Simulation summary

- Y2AgZn2 intermetallic (space group C2/m): r²SCAN resistivity × MFP, worst axis 33.8 ×10⁻¹⁶ Ω m²